Computed values

Rh$_3$Fe$_2$ [I4/mmm, No. 139] was studied in r2SCAN meta-GGA, where its position of the reflectivity dip equals 570 nm and its reflectance at the dip minimum equals 58 %.

Sr3P2 [I-42d] was studied in r2SCAN+rVV10, where its magnetization M equals 0.00 μB/atom.

Within r2SCAN+rVV10, SiS$_2$ [P2$_1$/c, No. 14] is found to have a calculated density of 2.23 g/cm3, a decomposition energy ΔE$_d$ (compound minus competing phases) of -460 meV/atom and a cohesive energy of the solid of 4.41 eV atom⁻¹. Measurements on SiS2 (Ibam) find a density of 2020 kg/m³ (298 K) and a cohesive energy of 4.21 eV per atom (heats of formation).

GaPdHf$_4$ [P4/mcc, No. 124] was studied in r2SCAN+SOC, where its electronic density of states near the Fermi level (within about 0.4 eV) equals 0.964 states/eV per atom.